First-principles data

We ran G0W0 from r2SCAN on CuMnO$_{3}$ [P-1, #2] (start: r²SCAN) and found that its splitting of the conduction edge between the spins by G0W0 from r2SCAN is 1.00 eV and its splitting of the valence edge between the spins by G0W0 from r2SCAN is 0.47 eV.